Within r²SCAN+rVV10, spinel MgSc2S4(100) on a cubic Sc4C3(100) substrate is found to have a closest atomic contact across the interface of 2.14 Å. Within r²SCAN+rVV10, orthorhombic ZrPtGe(001) on a rhombohedral KYS2(0001) substrate is found to have a closest atomic contact across the interface of 2.84 Å and an interface dipole (ID) of 3.58 eV. Within r²SCAN+rVV10, cubic CdTe(100) on a tetragonal InGaSb2(001) [zincblende (100)] substrate, lattice match 4 is found to have a minimum atom–atom separation across the interface of 2.74 Å. Within r²SCAN+rVV10, hexagonal Ti(0001) on an orthorhombic Ag3PSe4(010) substrate is found to have a closest atomic contact across the interface of 2.34 Å and an interface dipole (ID) of -0.77 eV. trigonal Sb2Te(0001) on a trigonal Si3N4(10-10) substrate was studied in r²SCAN+rVV10, where its closest atomic contact across the interface equals 2.05 Å and its interface dipole (ID) equals 0.27 eV. orthorhombic Nb2C(100) on a trigonal Se(10-10) substrate was studied in r²SCAN+rVV10, where its closest atomic contact across the interface equals 2.56 Å and its interface dipole (ID) equals -1.80 eV. Within r²SCAN+rVV10, hexagonal CaIn2P2(0001) on a cubic Ge(111) substrate is found to have a closest atomic contact across the interface of 2.62 Å. Within r²SCAN+rVV10, P-62m TaN(11-20) on Fm-3m LaSe(100) is found to have a closest atomic contact across the interface of 2.52 Å. cubic FeCo(110) on a cubic MgAl2O4(110) substrate was studied in r²SCAN+rVV10, where its closest atomic contact across the interface equals 1.85 Å and its interface dipole (ID) equals 0.52 eV. Within r²SCAN+rVV10, hexagonal Co(0001) on a trigonal Li2CeN2(0001) substrate is found to have a closest atomic contact across the interface of 2.65 Å and an interface dipole (ID) of 2.40 eV. tetragonal NbP(001) on a tetragonal TiAlN2(001) [rock salt (100)] substrate was studied in r²SCAN+rVV10, where its closest atomic contact across the interface equals 2.52 Å and its contact potential difference equals 2.73 eV. brownmillerite Ba2In2O5(100) on a rock-salt MgO(100) substrate was studied in r²SCAN+rVV10, where its closest atomic contact across the interface equals 1.97 Å. Fm-3m HfN(100) on Pnma BaSi2O5(100) was studied in r²SCAN+rVV10, where its closest atomic contact across the interface equals 2.41 Å and its interface dipole (ID) equals 2.52 eV. Within r²SCAN+rVV10, Fm-3m HfN(100) on C2/c LuNbO4(010) is found to have a closest atomic contact across the interface of 2.05 Å and an interface dipole (ID) of -2.07 eV. cubic TiC(100) on a cubic In2O3(100) substrate was studied in r²SCAN+rVV10, where its closest atomic contact across the interface equals 1.36 Å. Within r²SCAN+rVV10, hexagonal Be(0001) on an orthorhombic SrGa2Te4(010) substrate is found to have a closest atomic contact across the interface of 2.70 Å and an interface dipole (ID) of 1.86 eV. Within r²SCAN+rVV10, I-42d SiO2(101) on P-3m1 CaMg2Sb2(10-11) is found to have a closest atomic contact across the interface of 2.02 Å. Within r²SCAN+rVV10, trigonal CaZn2P2(0001) on a cubic Si(111) substrate is found to have a closest atomic contact across the interface of 2.43 Å. Within r²SCAN+rVV10, zinc-blende BeTe(100) on a tetragonal InGaAs2(001) [zincblende (100)] substrate, lattice match 4 is found to have a minimum atom–atom separation across the interface of 2.27 Å. α-MoGe2(100) on a X1-La2SiO5(010) substrate was studied in r²SCAN+rVV10, where its closest atomic contact across the interface equals 1.92 Å and its interface dipole (ID) equals 1.39 eV. Within r²SCAN+rVV10, cuprite Cu2O(110) on a monoclinic As2Se3(010) substrate is found to have a closest atomic contact across the interface of 2.28 Å and an interface dipole (ID) of 0.10 eV. Within r²SCAN+rVV10, Pm-3m LaMg(100) on F-43m InAs(100) is found to have a closest atomic contact across the interface of 2.66 Å. cubic Laves phase PrPt2(100) on a cubic FeS2(100) substrate was studied in r²SCAN+rVV10, where its closest atomic contact across the interface equals 2.31 Å and its interface dipole (ID) equals -1.83 eV. Within r²SCAN+rVV10, fcc Ag(111) on a rhombohedral RbSmSe2(10-14) substrate, lattice match 2 is found to have a closest atomic contact across the interface of 2.78 Å and an interface dipole (ID) of 1.46 eV. orthorhombic Cu3Ge(001) on a hexagonal WN(10-12) substrate was studied in r²SCAN+rVV10, where its closest atomic contact across the interface equals 2.47 Å and its contact potential difference equals 0.32 eV. cubic RuAl(100) on a hexagonal AlN(10-10) substrate was studied in r²SCAN+rVV10, where its closest atomic contact across the interface equals 2.25 Å and its interface dipole (ID) equals 0.513 eV. cubic HfN(100) on a monoclinic ZrSe3(001) substrate was studied in r²SCAN+rVV10, where its closest atomic contact across the interface equals 2.75 Å and its interface dipole (ID) equals -2.67 eV. Within r²SCAN+rVV10, Cmcm ZrGe2(010) on I-43m Ca4Al6O13(100) is found to have a closest atomic contact across the interface of 2.01 Å and an interface dipole (ID) of 2.11 eV. monoclinic NbSb2(20-1) on a rhombohedral InGaZnO4(11-20) substrate was studied in r²SCAN+rVV10, where its closest atomic contact across the interface equals 2.05 Å and its interface dipole (ID) equals 0.48 eV. Within r²SCAN+rVV10, fcc Al(100) on a cubic CaO(100) substrate, lattice match 2 is found to have a closest atomic contact across the interface of 1.84 Å and an interface dipole (ID) of 2.63 eV. I41/amd MoB(001) on F-43m BP(110) was studied in r²SCAN+rVV10, where its closest atomic contact across the interface equals 1.82 Å and its interface dipole (ID) equals -0.438 eV. hexagonal Nb4AlC3(0001) on a rhombohedral GeSb2Te4(0001) substrate, lattice match 2 was studied in r²SCAN+rVV10, where its closest atomic contact across the interface equals 2.75 Å and its interface dipole (ID) equals 0.436 eV.